First-principles data

Mg3Sn2Te5 (C2/m) was studied in PET-OMAD-S (machine-learned potential), where its lowest q = 0 optical phonon frequency ν_opt (minus sign if imaginary) equals 43.39 cm⁻¹.
Within PET-MAD-S 1.6 (machine-learned potential), Sc8CuRuRh2 (I4/mmm, no. 139) is found to have a lowest q = 0 optical phonon frequency ν_opt (minus sign if imaginary) of 56.46 cm⁻¹.
Within HSE06, Ti2AuNi3Al2 (P-4m2, no. 115) is found to have a lowest q = 0 optical phonon frequency ν_opt (minus sign if imaginary) of -59.09 cm⁻¹.
AlBN2 (P-4m2, no. 115) ((110)-plane biaxial strain: +1.5%) was studied in PET-MAD-S 1.6 (machine-learned potential), where its lowest q = 0 optical phonon frequency ν_opt (minus sign if imaginary) equals 430.6 cm⁻¹, its κl,avg (300 K) equals 85.87 W/m·K, its lattice thermal conductivity perpendicular to the c axis at 300 K equals 94.10 W/m·K, its κL along the c axis at 300 K equals 69.42 W/m·K and its isotopically pure lattice thermal conductivity κ_pure at 300 K, averaged over x, y and z equals 87.85 W/m·K.
Within SevenNet-l3i5+D3(BJ) (machine-learned potential), CaMg5P4 (P-3m1) (+1.6% biaxial strain in the (0001) plane) is found to have a lowest q = 0 optical phonon frequency ν_opt (minus sign if imaginary) of 84.56 cm⁻¹.
Within r²SCAN, Ga2AlN3 (P3m1, no. 156) (-1.5% axial strain in the [0001] direction) is found to have a lowest q = 0 optical phonon frequency ν_opt (minus sign if imaginary) of 127.7 cm⁻¹, a κl,avg (300 K) of 145.7 W/m·K, a lattice thermal conductivity perpendicular to the c axis at 300 K of 162.7 W/m·K, a κL along the c axis at 300 K of 111.7 W/m·K and an isotopically pure lattice thermal conductivity κ_pure at 300 K, averaged over x, y and z of 163.2 W/m·K.
Within PBEsol, Na3YO3 (Pm-3m, no. 221) is found to have a lowest q = 0 optical phonon frequency ν_opt (minus sign if imaginary) of 140.7 cm⁻¹, an orientationally averaged electronic relative permittivity εr,∞ of 3.602, a κl,avg (300 K) of 11.55 W/m·K, an isotopically pure lattice thermal conductivity κ_pure at 300 K, averaged over x, y and z of 11.55 W/m·K, a n∞ (orientational average) of 1.898 and an optical birefringence (extraordinary minus ordinary) of 0.000.
AuCd5 (P-62m, no. 189) was studied in r²SCAN, where its lowest q = 0 optical phonon frequency ν_opt (minus sign if imaginary) equals 53.85 cm⁻¹.
LaZr3N4 (Pm-3m, no. 221) was studied in PET-OMAD-S (machine-learned potential), where its lowest q = 0 optical phonon frequency ν_opt (minus sign if imaginary) equals -39.72 cm⁻¹.
Ti3VIn2 (P4/mmm) (at 10 GPa) was studied in PET-OMat-S (machine-learned potential), where its lowest q = 0 optical phonon frequency ν_opt (minus sign if imaginary) equals 93.13 cm⁻¹.
Within r²SCAN, TaNb3As2P2 (Cm, no. 8) ((001)-plane biaxial strain: -2.4%) is found to have a lowest q = 0 optical phonon frequency ν_opt (minus sign if imaginary) of 140.4 cm⁻¹.
Sc3GaN (Pm-3m, no. 221) was studied in PBEsol, where its lowest q = 0 optical phonon frequency ν_opt (minus sign if imaginary) equals 149.9 cm⁻¹, its dimensionless electron–phonon coupling λel-ph equals 0.176 and its electronic mean free path at T = 300 K equals 10.03 nm.
Cd2HgSe3 (Cc, no. 9) was studied in optPBE-vdW, where its lowest q = 0 optical phonon frequency ν_opt (minus sign if imaginary) equals 21.15 cm⁻¹.
Within PBEsol, ordered SnSe0.6Te0.4 (Immm, no. 71) (at the lattice parameters of Pb5Se3Te2) is found to have a lowest q = 0 optical phonon frequency ν_opt (minus sign if imaginary) of -70.07 cm⁻¹.
Within HSE06, SrMgAl4 (P6/mmm, no. 191) (-1% axial strain in the [11-20] direction) is found to have a lowest q = 0 optical phonon frequency ν_opt (minus sign if imaginary) of 87.43 cm⁻¹.
Within PBEsol, Pb8Si7C (R3m) is found to have a lowest q = 0 optical phonon frequency ν_opt (minus sign if imaginary) of 10.87 cm⁻¹.